ZnInAlTe4 (I-4) was studied in the study of doping limits (r2SCAN, against HSE06's band edges), where its n-type pinning energy below the CBM equals 0.36 eV, its Fermi-level limit for hole doping, measured upward from the top of the valence band equals 0.60 eV and its higher of the two doping limits, each measured into the gap from its band edge equals 0.60 eV. Within the study of doping limits (r2SCAN+rVV10, against HSE06's band edges), AgHg2AlTe4 (I-42m) is found to have an n-type pinning energy below the CBM of 0.13 eV, a Fermi-level limit for hole doping, measured upward from the top of the valence band of 0.31 eV and a higher of the two doping limits, each measured into the gap from its band edge of 0.31 eV. ordered Mg0.5Hg0.5Te (R3m) was studied in the study of doping limits (r2SCAN+rVV10, against HSE06's band edges), where its n-type pinning energy below the CBM equals -0.29 eV, its Fermi-level limit for hole doping, measured upward from the top of the valence band equals 0.04 eV and its lesser of the p-type doping limit above E_V and the n-type doping limit below E_C equals -0.29 eV. Ga5AlSb5As (Pmm2) was studied in the study of doping limits (r2SCAN+rVV10, against HSE06's band edges), where its n-type pinning energy below the CBM equals -0.13 eV and its Fermi-level limit for hole doping, measured upward from the top of the valence band equals -0.88 eV. CuIn5Se4S4 (P-42m) was studied in the study of doping limits (r2SCAN, against HSE06's band edges), where its n-type pinning energy below the CBM equals -0.20 eV and its Fermi-level limit for hole doping, measured upward from the top of the valence band equals 0.93 eV.